{"formula": "CaY2SnO6", "sg": "R-3", "xc": "r2SCAN", "number of electrons in occupied 4d states per Y atom": 1.2, "occupied Y 4d band center relative to the valence band maximum [eV]": -1.95, "number of electrons in occupied 5s states per Sn atom": 0.7, "occupied Sn 5s band center relative to the valence band maximum [eV]": -6.64, "number of electrons in occupied 5p states per Sn atom": 0.9, "occupied Sn 5p band center relative to the valence band maximum [eV]": -3.11}
{"formula": "triclinic C24H18BrCo2KO8", "sg": "P-1", "xc": "r2SCAN+rVV10", "number of electrons in occupied 2p states per C atom": 2.6, "occupied C 2p band center relative to the valence band maximum [eV]": -5.34, "number of electrons in occupied 2p states per O atom": 4.7, "occupied O 2p band center relative to the valence band maximum [eV]": -3.45, "number of electrons in occupied 4p states per Br atom": 5.8, "occupied Br 4p band center relative to the valence band maximum [eV]": -0.07}
{"formula": "hexagonal Ta2Sr4O9", "sg": "P6_3/m", "xc": "r2SCAN", "number of electrons in occupied 5d states per Ta atom": 2.4, "occupied Ta 5d band center relative to the valence band maximum [eV]": -2.97, "number of electrons in occupied 2p states per O atom": 5.1, "occupied O 2p band center relative to the valence band maximum [eV]": -1.58}
{"formula": "monoclinic AlHf4Sc", "sg": "C2/m", "xc": "r2SCAN", "number of electrons in occupied 3d states per Sc atom": 1.8, "normalized first moment of the occupied Sc 3d projected density of states about EF [eV]": -1.39, "number of electrons in occupied 5d states per Hf atom": 3.1, "normalized first moment of the occupied Hf 5d projected density of states about EF [eV]": -1.44, "number of electrons in occupied 3p states per Al atom": 2.5, "normalized first moment of the occupied Al 3p projected density of states about EF [eV]": -2.41}
{"formula": "monoclinic RuAg2TlBr8", "sg": "P2/m", "xc": "r2SCAN+rVV10", "number of electrons in occupied 6s states per Tl atom": 1.3, "normalized first moment of the occupied Tl 6s projected density of states about EF [eV]": -6.37, "number of electrons in occupied 6p states per Tl atom": 1.3, "number of electrons in occupied 4d states per Ag atom": 9.9, "normalized first moment of the occupied Ag 4d projected density of states about EF [eV]": -2.82, "number of electrons in occupied 4d states per Ru atom": 6.9}
{"formula": "monoclinic U2YCs3Te6", "sg": "C2/m", "xc": "r2SCAN+rVV10", "number of electrons in occupied 5p states per Cs atom": 6.0, "occupied Cs 5p band center relative to the valence band maximum [eV]": -9.82, "number of electrons in occupied 4d states per Y atom": 1.8, "number of electrons in occupied 6d states per U atom": 1.9, "number of electrons in occupied 5f states per U atom": 3.2, "occupied U 5f band center relative to the valence band maximum [eV]": -0.19}
{"formula": "monoclinic TaNaCl6", "sg": "P2_1/c", "xc": "r2SCAN+rVV10", "number of electrons in occupied 5d states per Ta atom": 3.2, "number of electrons in occupied 3p states per Cl atom": 5.4, "occupied Cl 3p band center relative to the valence band maximum [eV]": -1.54}
{"formula": "rhombohedral GdBrF2", "sg": "R-3m", "xc": "r2SCAN+rVV10", "number of electrons in occupied 2p states per F atom": 5.5, "occupied F 2p band center relative to the valence band maximum [eV]": -4.38}
{"formula": "tetragonal BiCu2Y2", "sg": "P4/mbm", "xc": "r2SCAN", "number of electrons in occupied 6p states per Bi atom": 3.8, "normalized first moment of the occupied Bi 6p projected density of states about EF [eV]": -3.10}
{"formula": "tetragonal W4UC4", "sg": "P4/m", "xc": "r2SCAN", "number of electrons in occupied 6d states per U atom": 2.6, "number of electrons in occupied 5f states per U atom": 2.9, "normalized first moment of the occupied U 5f projected density of states about EF [eV]": -1.20, "number of electrons in occupied 5d states per W atom": 4.7, "normalized first moment of the occupied W 5d projected density of states about EF [eV]": -4.17, "number of electrons in occupied 2p states per C atom": 3.2}
{"formula": "tetragonal Ga2ZnIrSr", "sg": "P4/mmm", "xc": "r2SCAN", "number of electrons in occupied 5d states per Ir atom": 8.2, "normalized first moment of the occupied Ir 5d projected density of states about EF [eV]": -3.76, "number of electrons in occupied 3d states per Zn atom": 10, "normalized first moment of the occupied Zn 3d projected density of states about EF [eV]": -7.66, "number of electrons in occupied 4s states per Ga atom": 1.4, "normalized first moment of the occupied Ga 4s projected density of states about EF [eV]": -6.93}
{"formula": "monoclinic W2GaCuO8", "sg": "C2/c", "xc": "r2SCAN", "number of electrons in occupied 5d states per W atom": 3.1, "occupied W 5d band center relative to the valence band maximum [eV]": -6.59, "number of electrons in occupied 2p states per O atom": 4.9, "occupied O 2p band center relative to the valence band maximum [eV]": -5.25}